Ta3Pb intermetallic [P4/mmm] by GAM => cell volume (Z = 1) 77.96 Å³, volume per atom 19.49 Å³